DFT results

According to r²SCAN with HSE06's shift, a-Zn23.3Sn11.4In5.1Ga2.5O57.6 (remark: a learned potential made the glass) has a refractive index at 633 nm of 2.082.

According to r²SCAN+rVV10, NbIr3(100) (Pm-3m) deposited on BeTe(100) (F-43m), fit 2 (remark: this method failed a lab check: work of separation) has a work of separation of 3.07 J/m².

At the r²SCAN+rVV10 level, C11H12ClN3O [P-1] shows an elastic constant (C44) of 11.2 GPa, an elastic constant (C55) of 9.3 GPa, an elastic constant (C66) of 4.9 GPa, an elastic constant (C14) of -2.7 GPa, an elastic constant (C15) of 0.4 GPa and an elastic constant (C16) of -0.9 GPa.

According to r²SCAN with HSE06 band edges, HfZn2 on ZnO(0001) (remark: this method failed its lab check) has an electron barrier of -0.89 eV and a hole barrier of 3.39 eV.